Calculated properties

At the r2SCAN level, Ac2Pt3GaSi4 (space group No. 115) shows a mean Bader basin volume (Ac) of 22.7 Å³, a mean Bader basin volume (Pt) of 24.1 Å³, a mean Bader basin volume (Ga) of 16.4 Å³ and a mean Bader basin volume (Si) of 14.7 Å³. At the r2SCAN level, Ru2ZnSi (space group No. 63) shows a mean Bader basin volume (Ru) of 16.4 Å³, a mean Bader basin volume (Zn) of 11.2 Å³ and a mean Bader basin volume (Si) of 9.4 Å³. According to r2SCAN, Hf3Ni2Si3 (space group No. 63) has a mean Bader basin volume (Hf) of 14.2 Å³, a mean Bader basin volume (Ni) of 13.8 Å³ and a mean Bader basin volume (Si) of 16.8 Å³. At the r2SCAN level, La2Rh3ZnSn4 (space group No. 115) shows a mean Bader basin volume (La) of 23.1 Å³, a mean Bader basin volume (Rh) of 23.1 Å³, a mean Bader basin volume (Zn) of 17.1 Å³ and a mean Bader basin volume (Sn) of 22.3 Å³. According to r2SCAN, Rh3PdB2 (space group No. 12) has a mean Bader basin volume (Rh) of 14.8 Å³, a mean Bader basin volume (Pd) of 15.8 Å³ and a mean Bader basin volume (B) of 6.4 Å³. According to r2SCAN+rVV10, Y6Bi5Sb (space group C2/m) has a mean Bader basin volume (Y) of 17.3 Å³, a mean Bader basin volume (Bi) of 44.6 Å³ and a mean Bader basin volume (Sb) of 43.5 Å³. According to r2SCAN, TaIrZn (space group No. 189) has a mean Bader basin volume (Ta) of 13.6 Å³, a mean Bader basin volume (Ir) of 20.0 Å³ and a mean Bader basin volume (Zn) of 12.0 Å³. According to r2SCAN, LuY3S4 (space group C2/m) has a mean Bader basin volume (Lu) of 14.3 Å³, a mean Bader basin volume (Y) of 15.3 Å³ and a mean Bader basin volume (S) of 26.3 Å³. According to r2SCAN+rVV10, C10H20MgO12 (space group No. 2) has a mean Bader basin volume (Mg) of 4.6 Å³, a mean Bader basin volume (H) of 3.4 Å³, a mean Bader basin volume (C) of 8.4 Å³ and a mean Bader basin volume (O) of 16.5 Å³. According to r2SCAN+rVV10, Ag2PoBr8 (space group No. 12) has a mean Bader basin volume (Ag) of 20.7 Å³, a mean Bader basin volume (Po) of 20.7 Å³ and a mean Bader basin volume (Br) of 36.6 Å³. According to r2SCAN+rVV10, LiMgIn2Br5 (space group No. 36) has a mean Bader basin volume (Li) of 3.8 Å³, a mean Bader basin volume (Mg) of 6.1 Å³, a mean Bader basin volume (In) of 29.6 Å³ and a mean Bader basin volume (Br) of 37.8 Å³. At the r2SCAN level, MnPd14Sn (space group No. 123) shows a mean Bader basin volume (Mn) of 10.9 Å³, a mean Bader basin volume (Pd) of 15.5 Å³ and a mean Bader basin volume (Sn) of 14.6 Å³. At the r2SCAN level, double perovskite NaCa2IO6 shows a mean Bader basin volume (Na) of 7.5 Å³, a mean Bader basin volume (Ca) of 12.0 Å³, a mean Bader basin volume (I) of 8.2 Å³ and a mean Bader basin volume (O) of 14.5 Å³. According to r2SCAN, ScNiPtZn (space group No. 216) has a mean Bader basin volume (Sc) of 9.5 Å³, a mean Bader basin volume (Ni) of 14.5 Å³, a mean Bader basin volume (Pt) of 22.4 Å³ and a mean Bader basin volume (Zn) of 12.4 Å³. According to r2SCAN, monazite-type lanthanum arsenate (space group No. 14) has a mean Bader basin volume (La) of 17.9 Å³, a mean Bader basin volume (As) of 7.6 Å³ and a mean Bader basin volume (O) of 14.5 Å³. At the r2SCAN+rVV10 level, cesium monoantimonide (CsSb) (space group No. 19) shows a mean Bader basin volume (Cs) of 42.3 Å³ and a mean Bader basin volume (Sb) of 49.5 Å³. At the r2SCAN level, PdRhTe (space group No. 11) shows a mean Bader basin volume (Pd) of 17.6 Å³, a mean Bader basin volume (Rh) of 15.5 Å³ and a mean Bader basin volume (Te) of 20.3 Å³. According to r2SCAN, Ti4Zn3Ga (space group No. 47) has a mean Bader basin volume (Ti) of 12.1 Å³, a mean Bader basin volume (Zn) of 18.3 Å³ and a mean Bader basin volume (Ga) of 20.2 Å³. At the r2SCAN level, cesium dinitramide (CsN3O4) (space group No. 29) shows a mean Bader basin volume (Cs) of 36.2 Å³, a mean Bader basin volume (N) of 8.8 Å³ and a mean Bader basin volume (O) of 16.5 Å³. At the r2SCAN level, CsLa(SeO3)2 (space group No. 15) shows a mean Bader basin volume (Cs) of 34.7 Å³, a mean Bader basin volume (La) of 18.6 Å³, a mean Bader basin volume (Se) of 16.1 Å³ and a mean Bader basin volume (O) of 16.8 Å³. At the r2SCAN level, MoRh5In4 (space group No. 123) shows a mean Bader basin volume (Mo) of 14.2 Å³, a mean Bader basin volume (Rh) of 17.4 Å³ and a mean Bader basin volume (In) of 14.8 Å³. According to r2SCAN, La3Pd3Si (space group No. 12) has a mean Bader basin volume (La) of 23.7 Å³, a mean Bader basin volume (Pd) of 26.3 Å³ and a mean Bader basin volume (Si) of 18.9 Å³. At the r2SCAN level, MgW2Rh9 (space group P4/mmm) shows a mean Bader basin volume (Mg) of 5.0 Å³, a mean Bader basin volume (W) of 12.9 Å³ and a mean Bader basin volume (Rh) of 15.5 Å³. At the r2SCAN level, TaMnCo4 (space group No. 216) shows a mean Bader basin volume (Ta) of 14.2 Å³, a mean Bader basin volume (Mn) of 11.7 Å³ and a mean Bader basin volume (Co) of 12.0 Å³.